{"formula": "rhombohedral GaScO3", "sg": "#155", "xc": "TPSS", "unit cell volume (hexagonal axes, 30 atoms) [Å³]": 326.7}
{"formula": "orthorhombic Ni3Pt2Pd3Fe8", "sg": "#38", "xc": "SevenNet-0 (machine-learned potential)", "unit cell volume (32 atoms) [Å³]": 413.9}
{"formula": "orthorhombic ThRa3Se7", "sg": "#44", "xc": "r²SCAN+rVV10", "cell volume [Å³]": 730.6, "number of atoms in the cell": 22, "volume per atom [Å³]": 33.21}
{"formula": "tetragonal ZnPbSe2", "sg": "#123", "xc": "r2SCAN meta-GGA", "unit-cell volume (8 atoms) [Å³]": 183.2, "volume per atom [Å³]": 22.90}